Calculated properties

Within r²SCAN+rVV10, the 121Sb Mössbauer parameters of CaLaSb (I4/mmm, tetragonal) is found to have a δIS (Sb, rel. to InSb) of 1.59 mm/s.
The 121Sb Mössbauer parameters of SrCaMgSbAs (Cmc2₁, orthorhombic) was studied in r²SCAN+rVV10, where its δIS (Sb, rel. to InSb) equals 1.58 mm/s, its Sb quadrupole coupling constant equals 3.58 mm/s, its Vzz(Sb) equals -8.17 ×10²¹ V/m² and its Sb-site field-gradient asymmetry parameter equals 0.83.
Within r2SCAN, the 121Sb Mössbauer spectrum of Ti5In2Sb (I4/mmm) is found to have a δIS (Sb, rel. to InSb) of 3.11 mm/s, a Sb quadrupole coupling constant of 0.47 mm/s, a Vzz(Sb) of -1.08 ×10²¹ V/m² and a Sb-site field-gradient asymmetry parameter of 0.00.
Within r2SCAN, the 121Sb Mössbauer parameters of PbLaCoSbO₆ (Pc, monoclinic) is found to have a δIS (Sb, rel. to InSb) of 7.82 mm/s, a Sb quadrupole coupling constant of 0.33 mm/s, a Vzz(Sb) of -0.75 ×10²¹ V/m² and a Sb-site field-gradient asymmetry parameter of 0.65.